Computed values

Within DFT (r2SCAN), Zr2NiPt (P21/m, no. 11) is found to have a bandgap calculated with spin–orbit coupling (SOC) of 0.00 eV. Within hybrid DFT (HSE06), tantalum iridium telluride (TaIrTe4) (Cm, no. 8) is found to have a bandgap calculated with spin–orbit coupling (SOC) of 0.00 eV. ZrRuPtIn (I-4m2, no. 119) was studied in DFT (r2SCAN), where its bandgap calculated with spin–orbit coupling (SOC) equals 0.00 eV. Within DFT (r2SCAN), La5Sn4 (C2/m, no. 12) is found to have a bandgap calculated with spin–orbit coupling (SOC) of 0.00 eV. VPd12Sb3 (P4/mmm) was studied in DFT (r2SCAN), where its bandgap calculated with spin–orbit coupling (SOC) equals 0.00 eV. Y8CuAs3Te4 (R-3m, no. 166) was studied in r2SCAN+rVV10, where its bandgap calculated with spin–orbit coupling (SOC) equals 0.00 eV. Within DFT (r2SCAN), Cu2MgSbS4 (I-42m, no. 121) is found to have a bandgap calculated with spin–orbit coupling (SOC) of 0.00 eV. Within DFT (r2SCAN), Y2Ir3Ga (P63/mmc, no. 194) is found to have a bandgap calculated with spin–orbit coupling (SOC) of 0.00 eV. Within r2SCAN+rVV10, MnHf3Te8 (R-3m) is found to have a bandgap calculated with spin–orbit coupling (SOC) of 0.00 eV. Within hybrid DFT (HSE06), a random alloy of LiNb0.125Ta0.875O3 (R3c) is found to have a bandgap calculated with spin–orbit coupling (SOC) of 5.17 eV, a computed smallest valence-to-conduction band separation at the same k-point of 5.27 eV, a computed band gap bowing parameter of 1.28 eV and an Eg bowing b including spin-orbit effects of 0.95 eV. Y6BiTe5 (C2/m, no. 12) was studied in r2SCAN+rVV10, where its bandgap calculated with spin–orbit coupling (SOC) equals 0.00 eV. Within hybrid DFT (HSE06), BaSr7Ti12O32 (Cm) is found to have a bandgap calculated with spin–orbit coupling (SOC) of 4.50 eV, a theoretical density of 4.39 g/cc and a formation energy ΔEcp relative to the most competing phases of 38 meV atom⁻¹.